compound & symmetry & theory & result \\
\hline
RbCuFe$_2$Cl$_8$ & C2/m & r2SCAN+U+rVV10 & conventional cell volume (Z = 2) 633.6 Å³ \\
PbHgSe$_2$ & R3m & PBE+D3 & conventional cell volume (hexagonal axes) 387.8 Å³; number of atoms in the cell 12 \\
TiTaCoAl & Pmmm & GGA-PBE & conventional cell volume (4 atoms) 59.44 Å³; volume per atom 14.86 Å³ \\
BeZnS$_2$ & I$\bar{4}$2d & mBEEF & conventional cell volume (16 atoms) 271.5 Å³ \\
Cd$_2$Zn$_4$S$_5$Se & P3m1 & PET-OMat-S (machine-learned potential) & conventional cell volume (Z = 1) 271.6 Å³ \\
LuCu2Si & Cmcm & GGA-PBEsol & conventional cell volume 243.4 Å³; number of formula units Z 4 \\
Li$_{16}$Al$_4$SiTe$_{12}$ & I23 & HSE & conventional cell volume 1558 Å³; number of formula units Z 2; volume per atom 23.60 Å³ \\
Sr4Au2AsP & P2/m & HISS & conventional cell volume 262.0 Å³; number of atoms in the cell 8 \\
Zr5SSe9 & Cm & PET-MAD-S 1.6+D3(BJ) (machine-learned potential) & conventional cell volume 754.5 Å³; number of atoms in the cell 30; volume per atom 25.15 Å³ \\
β-selenium(I) bromide & - & r2SCAN+rVV10 & conventional cell volume 504.3 Å³; number of formula units Z 4; volume per atom 31.52 Å³ \\
CuCd$_2$GaS$_4$ & I$\bar{4}$ & HSE & conventional cell volume (16 atoms) 352.0 Å³; volume per atom 22.00 Å³ \\
YZr$_3$ & P$\bar{6}$m2 & HSE & conventional cell volume 101.8 Å³; number of atoms in the cell 4 \\
Ge$_2$Si & P3m1 & GGA-PBEsol & conventional cell volume 263.2 Å³; number of atoms in the cell 12 \\
titanium(IV) oxide (TiO$_2$) & P3$_1$21 & AM05+U & conventional cell volume 187.9 Å³; number of atoms in the cell 9; volume per atom 20.88 Å³ \\
NaCuSe & P4/nmm & revPBE & conventional cell volume 121.9 Å³; number of atoms in the cell 6; volume per atom 20.32 Å³ \\
A15 Nb$_3$Pt & - & GGA-PBEsol & conventional cell volume (8 atoms) 135.1 Å³; volume per atom 16.89 Å³ \\